Formula & Space group & System & Theory & Result \\
\hline
In(101) (I4/mmm)/C(0001) (P6$_3$/mmc) interface & - & - & r2SCAN+rVV10 & work of interfacial separation 0.341 J/m²; minimum atom–atom distance between film and substrate 3.63 Å; contact potential difference -0.333 eV \\
barium rhodium oxide (Ba$_4$RhO) & P2/m & - & r2SCAN+rVV10 & E above hull 67 meV/atom; atomization energy per atom 3.93 eV/atom; ρ$_{calc}$ 4.88 g/cm^3 \\
KPbTa2O6 & Fm-3m, No. 225 & -1% uniaxial strain along [110] & PBEsol & electronic density of states near the Fermi level (within about 0.2 eV) 0.244 states/eV per atom; ΔE vs. the undeformed cell 0.819 meV/atom; uniaxial tensile stress (negative in compression) -1.955 GPa \\
GeSn$_2$Te$_3$ & P3m1 & temperature: 300 & r2SCAN & phonon thermal conductivity κ$_{ph}$ in the direction where it is highest, from the Boltzmann equation with r2SCAN at room temperature 1.29 W/m-K; average LTC at room temperature excluding isotope scattering, from r2SCAN Boltzmann transport calculations 1.14 W/m-K; 4ph scattering rate Γ$_{4ph}$ normalised by the total rate for heat-carrying modes at room temperature (BTE with r2SCAN force constants) 16.7 %; phonon mean free path at 50% cumulative lattice thermal conductivity at room temperature (BTE, r2SCAN) 5.5 nm; κ$_{ph}$,a (300 K, r2SCAN BTE) 1.29 W/m-K; BTE-calculated b-direction phonon thermal conductivity κ$_{ph}$ at room temperature in r2SCAN 1.29 W/m-K \\
CaO$_6$PtTe & P312 & temp. 600 K & r2SCAN & cubic force at classical thermal amplitudes (% of harmonic) 18; percent of heat-carrying phonon scattering due to four-phonon processes 8; Wigner coherence term as a percentage of total κ$_L$ 4 \\
NiOSSn & P-1 & - & r2SCAN & V$_{zz}$ at the O nucleus 4.13 ×10²¹ V/m²; asymmetry parameter η of the O EFG tensor 0.95; magnitude of the O quadrupole coupling constant 2.56 MHz; highest O NQR frequency 0.681 MHz; V$_{zz}$ at the S nucleus -5.23 ×10²¹ V/m²; asymmetry parameter η of the S EFG tensor 0.54 \\
O$_7$Si$_2$Zn$_3$ & C222$_1$ & temperature: 300 & HSE06 & c-axis κ$_l$ at room temperature obtained by solving the BTE at the HSE06 level 13.44 W/m-K \\
barium nickel tungstate (Ba$_2$NiWO$_6$) & Fm-3m & - & Boltzmann equation in r2SCAN+U & κ$_C$/(κ$_P$ + κ$_C$) at room temperature (r2SCAN+U phonon BTE) 4.61 %; mean phonon Γ/ω at room temperature (r2SCAN+U BTE) 1.39 % \\
zincblende magnesium telluride & - & - & PBEsol & directional harmonic mean hole mass ⟨1/m$_h$*⟩⁻¹ 0.404 m0 \\
intermetallic CrRu$_5$ & Cm & - & r2SCAN & free-carrier plasma frequency 4.27 eV; rms electron group velocity at E$_F$ 3.45 ×10⁵ m/s; product of resistivity and mean free path 10.3 ×10⁻¹⁶ Ω m²; minimum unscreened plasma frequency 3.91 eV; maximum Drude plasma frequency 4.58 eV; ρ$_{0λ}$ along the best axis 9.16 ×10⁻¹⁶ Ω m² \\
intermetallic YMgCuGa & F-43m & - & r2SCAN & C$_{abs}$/V of a small sphere in water (400–700 nm) 14 μm²/μm³; C$_{abs}$/V of a small sphere in water (700–1350 nm) 6.6 μm²/μm³ \\
hafnium vanadium sulfide (Hf$_2$VS$_6$) & R-3 & pressure: 2 GPa & AM05+SOC & largest local magnetic moment (spin contribution) 1.012 μ_B; magnitude of the largest atomic orbital magnetic moment 0.011 μ_B \\
CuAl2AsSe2 & I-4m2 & - & HSE06 & theoretical band gap 1.9 eV \\
Ba2HgAsP & Cmc21 & - & r2SCAN+rVV10 & conduction-band effective mass along b 0.15 m0; electron effective mass along [001] 0.23 m0; m$_e$*[100] 0.25 m0 \\
bismuth telluride (BiTe$_2$) & C2/m & free-standing 2D crystal, layer count 1 & r2SCAN+D3(BJ) & cleaving energy 0.4 J/m² \\
HfO$_2$(100) (Pca2$_1$) grown on BaTe(100) (Fm-3m) & - & - & r2SCAN+rVV10 with HSE06 band edges & valence band offset E$_v$(film) − E$_v$(substrate) -3.18 eV; conduction band offset E$_c$(film) − E$_c$(substrate) 0.817 eV \\